LiPbInCl6 in P-31c | r2SCAN+rVV10 | energy above hull: 20 meV/atom | cohesive energy: 3.28 eV/atom | density: 3.94 g/cm³ | formation energy with spin-orbit coupling: -1.553 eV/atom
tetragonal La2HfPt3Ge4 in P-4m2, tetragonal | DFT (r2SCAN) | states at the Fermi level: 0.38 per eV per atom
Cd4Te3Se in Pmm2, interstitial H | hybrid DFT (HSE06) | transition level above valence band (+1/-1): 1.28 eV | transition level below conduction band (+1/-1): 0.12 eV
monoclinic Sr2InGa in P21/m, monoclinic | DFT (r2SCAN) | mean Bader basin volume (Sr): 23.4 Å³ | mean Bader basin volume (In): 45.8 Å³ | mean Bader basin volume (Ga): 40.9 Å³
Li2EuScF8 in I-4 | DFT (r2SCAN) | net magnetic moment: 0.50 μB/atom
monoclinic P2TeS8 in C2/m, monoclinic | r2SCAN+rVV10 | nearest neighbours (P–S): 2.02 Å | nearest neighbours (S–S): 2.12 Å | nearest neighbours (Te–S): 2.67 Å
trigonal Na6Mn3Cl14 in P3, trigonal | r2SCAN+U+rVV10 | effective density of valence states at 300 K: 6.9e+20 per cm³ | distance to the next valence band of its spin: 0.00 eV | distance to the valence top of the other spin: 0.50 eV
tetragonal YMgPt6 in P4/mmm, tetragonal | DFT (r2SCAN) | states at the Fermi level: 0.85 per eV per atom
orthorhombic KNa2CuBr4 in Cmcm, orthorhombic | r2SCAN+rVV10 | hole mass (along a): 1.1 m_e | hole mass (along c): 19 m_e
tetragonal CuGa2AsS2 in I-4m2, tetragonal, +2% [100] uniaxial strain, lateral dimensions fixed | HISS | calculated smallest direct gap: 1.554 eV | energy relative to the unstrained cell: 3.804 meV/atom | uniaxial stress, positive in tension: 3.010 GPa
triclinic KAsIF3 in P-1, triclinic | r2SCAN shifted to the HSE06 gap | refractive index at long wavelengths: 1.79 | electronic permittivity: 3.21 | refractive index at 589 nm: 1.85 | birefringence at long wavelengths: 0.201 | birefringence at 589 nm: 0.242 | Abbe number: 19
cubic LaMgZnAl in F-43m, cubic | DFT (r2SCAN) | absorption of a small sphere in water (400 to 700 nm): 12 μm²/μm³ | absorption of a small sphere in water (700 to 1350 nm): 5.9 μm²/μm³